Computed values

At the r2SCAN level, Ba$_3$SrZn$_2$W$_2$O$_{12}$ in No. 160 shows a W c-axis RMS displacement at 298 K of 0.058 Å, an rms thermal displacement of W atoms normal to the c axis at 298 K of 0.058 Å, an O c-axis RMS displacement at 298 K of 0.093 Å and an rms thermal displacement of O atoms normal to the c axis at 298 K of 0.098 Å.